| Formula | Symmetry | Method | Result |
|---|---|---|---|
| ZrTaV4 | F-43m | PBEsol | lowest optical-branch frequency at the BZ center (negative for an imaginary mode) 147.4 1/cm |
| Fe2CrTi2O8 | Pc | r²SCAN+U | K0 190 GPa |